Compound	Theory	Remark	Work of separation W$_{sep}$ [J m⁻²]
TaMoN(001) on a ScNbO$_4$(010) substrate, fit 2	r²SCAN+rVV10	this method failed a lab check: work of separation	1.61